Calculated properties

At the HSE06 level, HfThN<sub>2</sub>F<sub>2</sub> [P2<sub>1</sub>] shows an energy of formation of -2.8 eV/atom.
At the r²SCAN+rVV10 level, CuRbS [Cmcm] shows an energy of formation of -0.8 eV/atom.
According to r²SCAN+rVV10, Bi-IV [Cmce] has an energy of formation of 0.1 eV/atom.
According to r²SCAN+U, Fe2O(PO4) [P4122] has an energy of formation of -2.1 eV/atom.
At the r2SCAN level, PdTa<sub>4</sub>Si [P4/mcc] (ISPIN = 1) shows an energy of formation of -0.3 eV/atom.
According to PBE, Os<sub>2</sub>P [Fm-3m] has an energy of formation of 0.2 eV/atom.
According to HSEsol, Ba2NCl [R-3m] has an energy of formation of -1.5 eV/atom.
At the PBE level, Ti<sub>2</sub>CN [Fd-3m] shows an energy of formation of -1.3 eV/atom.
At the r2SCAN level, Os<sub>2</sub>LuGe [Fm-3m] shows an energy of formation of 0.1 eV/atom.
At the r²SCAN+rVV10 level, Ti<sub>4</sub>O<sub>7</sub> (tetratitanium heptoxide) [C2/m] shows an energy of formation of -3.3 eV/atom. In experiments on Ti4O7 (β), the formation enthalpy is -3404.5 kJ/mol (298 K).
At the r²SCAN+rVV10 level, WCI2 [Imm2] shows an energy of formation of 0.7 eV/atom.
At the r2SCAN level, Al<sub>2</sub>Sb<sub>4</sub>O<sub>13</sub> [C2/m] shows an energy of formation of -1.8 eV/atom.